Calculated properties

Q: What does r2SCAN meta-GGA give for H_{i} in Pd5Cd2Tl [I4/mmm, no. 139]?
A: The H binding energy (one added atom) is -0.05 eV, the lattice volume expansion due to a single hydrogen interstitial is 3.1 Å^3 and the change in the cell's net magnetic moment due to a single hydrogen interstitial is 0.00 Bohr magnetons.

Q: What does r2SCAN meta-GGA give for H_{i} in Ta3Os [Pm-3n, no. 223]?
A: The H binding energy (one added atom) is -0.06 eV, the lattice volume expansion due to a single hydrogen interstitial is 2.4 Å^3 and the change in the cell's net magnetic moment due to a single hydrogen interstitial is 0.00 Bohr magnetons.